Simulation summary

Calculations on Hf5ZrFe6 in Cmmm with DFT-r2SCAN yield an energy above the convex hull of 85 meV per atom, an atomization energy per atom of 5.57 eV/atom, a DOS at the Fermi level of 0.33 per eV per atom, a bare electronic specific heat coefficient γ of 9.5 mJ/(mol K²), a volumetric mass density of 11.77 g/cm3 and a heat of formation with spin-orbit effects included of -0.122 eV/atom.
Calculations on BaCaMo4O8 in Amm2 (+3.6% uniaxial strain along [001]) with PBEsol+DMFT yield an electronic specific-heat coefficient γ of 13.23 mJ/(mol K²).
With DFT-PBEsol, we obtain for zirconium monogermanide (ZrGe) in #63 a softest optical mode frequency at q = 0 (negative if unstable) of 102.2 cm-1, a mean coefficient of linear thermal expansion at room temperature of 9.289 ×10⁻⁶ K⁻¹, a Grüneisen γ(300 K) of 1.761, a Cp(300 K) of 47.86 J/(mol K) and an absolute entropy at 298.15 K of 62.02 J/(mol K).
With DFT-r2SCAN, we obtain for LaP5O14 in P21/c an entropy of lattice vibrations at 50 K of 30 J/(mol K), an entropy of lattice vibrations at 100 K of 94 J/(mol K), an entropy of lattice vibrations at 200 K of 222 J/(mol K), an entropy of lattice vibrations at 298 K of 332 J/(mol K), an entropy of lattice vibrations at 600 K of 590 J/(mol K) and an entropy of lattice vibrations at 1000 K of 816 J/(mol K).
With PET-OMat, harmonic, at constant volume, on a structure that the potential relaxed and DFT didn't, we obtain for CuRuO₃ (copper ruthenium oxide) in #10 a harmonic heat capacity at 298 K by a learned potential of 95.5 J/(mol K).
Calculations on TaRh2 in Pnma with DFT-r2SCAN yield an energy above the convex hull of 12 meV per atom, an atomization energy per atom of 6.90 eV/atom, a DOS at the Fermi level of 0.43 per eV per atom, a bare electronic specific heat coefficient γ of 3.03 mJ/(mol K²), a volumetric mass density of 14.16 g/cm3 and a heat of formation with spin-orbit effects included of -0.625 eV/atom.
Calculations on YNiSi in P63/mmc with PBEsol+DMFT yield an electronic specific-heat coefficient γ of 8.742 mJ/(mol K²).
Calculations on Ba₂Ru₃O₈ (barium ruthenium oxide) in #12 with harmonic phonons (r²SCAN, with PBEsol+U's Born charges) yield a band-edge frequency ratio f_upper/f_lower of the first phononic bandgap calculated with r2SCAN (1 if no gap exists) of 1, a phonon zero-point energy computed with the r2SCAN functional of 61.0 meV per atom, a vibrational entropy S_vib at 298 K (r2SCAN) of 281 J/(mol K) and a molar heat capacity at constant volume at 298 K (harmonic, r²SCAN) of 256 J/(mol K).
With DFT-r2SCAN, we obtain for Sc₃MnCo₈ intermetallic in #160 an energy above the convex hull of 3 meV per atom, an atomization energy per atom of 4.68 eV/atom, a DOS at the Fermi level of 1.06 per eV per atom, a bare electronic specific heat coefficient γ of 29.9 mJ/(mol K²) and a volumetric mass density of 6.85 g/cm3.
With PBEsol+DMFT, we obtain for niobium ditelluride (NbTe2) in #205 an electronic specific-heat coefficient γ of 33.12 mJ/(mol K²). Experimentally, NbTe2 (C2/m) has a Sommerfeld coefficient of 3 mJ/(mol K²).
Calculations on Nb₂CuP (niobium copper phosphide) in #11 with DFT-r2SCAN yield an energy above the convex hull of 71 meV per atom, an atomization energy per atom of 5.66 eV/atom, a DOS at the Fermi level of 0.31 per eV per atom, a bare electronic specific heat coefficient γ of 2.96 mJ/(mol K²) and a volumetric mass density of 7.90 g/cm3.
With PBEsol+DMFT, we obtain for Cr₂Ta₂C₃ (chromium tantalum carbide) in #12 an electronic specific-heat coefficient γ of 9.695 mJ/(mol K²).
With PET-OMAD-S (machine-learned potential), we obtain for TeSe in C2 a mean coefficient of linear thermal expansion at room temperature of 13.84 ×10⁻⁶ K⁻¹, a Grüneisen γ(300 K) of 0.856, a Cp(300 K) of 49.08 J/(mol K) and an absolute entropy at 298.15 K of 87.24 J/(mol K).
With r²SCAN+rVV10, we obtain for C₆H₇NS in #7 a heat capacity at constant volume (50 K) of 28 J/(mol K), a heat capacity at constant volume (100 K) of 51 J/(mol K), a heat capacity at constant volume (200 K) of 93 J/(mol K), a heat capacity at constant volume (298 K) of 130 J/(mol K), a heat capacity at constant volume (600 K) of 224 J/(mol K) and a heat capacity at constant volume (1000 K) of 286 J/(mol K).
Calculations on TaPd₇ intermetallic in #139 with PBEsol+DMFT yield an electronic specific-heat coefficient γ of 5.176 mJ/(mol K²).
Calculations on NiCo₃Ru intermetallic in #63 with PBEsol+DMFT yield an electronic specific-heat coefficient γ of 53.75 mJ/(mol K²).